DFT results

haidingerite (CaHAsO4·H2O), oxygen vacancy defect, 8d site (0.11, 0.01, 0.66), growth conditions most favorable to the defect by r²SCAN+rVV10 with HSE06 band edges (remark: further charges may be stable) → defect formation energy at mid-gap 1.60 eV
orthorhombic Sc2Mo3O12, oxygen vacancy defect, 8d site (0.24, 0.32, 0.49), growth conditions most favorable to the defect by r²SCAN with HSE06 band edges (remark: further charges may be stable) → defect formation energy at mid-gap 0.60 eV
calcium lanthanum silver telluride (CaLaAgTe3) (space group No. 11), yttrium replacing calcium, at the chemical potential limit most favorable to the defect by r²SCAN+rVV10 with HSE06 band edges → defect formation energy at mid-gap -0.17 eV
RhSbS3 (space group No. 62), chlorine replacing sulfur, 4c site (0.17, 0.25, 0.49), most favorable growth conditions for this defect by r²SCAN with HSE06 band edges → defect formation energy at mid-gap 0.67 eV
h-BN (space group P63/mmc), Li on B's site, in the growth that favours it most by r²SCAN+rVV10 with HSE06 band edges → defect formation energy at mid-gap 5.28 eV
delafossite CuRhO2 (space group No. 166), oxygen self-interstitial, at the chemical potential limit most favorable to the defect by r²SCAN with HSE06 band edges (remark: further charges may be stable) → defect formation energy at mid-gap 1.29 eV
pyrochlore Tm2Ti2O7, zirconium replacing thulium, at the chemical potential limit most favorable to the defect by r²SCAN with HSE06 band edges → defect formation energy at mid-gap -0.49 eV
gamma-TeO2 (space group P212121), Al on Te's site, in the growth that favours it most by r²SCAN with HSE06 band edges (remark: further charges may be stable) → defect formation energy at mid-gap 1.52 eV
calcium telluride (CaTe2) (space group No. 205), nitrogen replacing tellurium, at the chemical potential limit most favorable to the defect by r²SCAN+rVV10 with HSE06 band edges → defect formation energy at mid-gap 3.33 eV
BaGe2P2 (space group P42mc), interstitial H, in the growth that favours it most by r²SCAN with HSE06 band edges → defect formation energy at mid-gap 1.35 eV
Sr7GeN6 (space group Pbcn), La on Sr's site, site 8d at 0.2 0.39 0.12, in equilibrium with the phases into which the crystal would decompose by r²SCAN with HSE06 band edges → defect formation energy at mid-gap -0.27 eV
LaSb3Te6 (space group P21/m), N on Te's site, site 2e at 0.6 0.25 0.92, in the growth that favours it most by r²SCAN+rVV10 with HSE06 band edges → defect formation energy at mid-gap 1.86 eV